Computed values

crystal	space group	theory	calculated E_g (nonpolar reference) [eV]
ScInSnF6	P3m1	r2SCAN+rVV10	1.04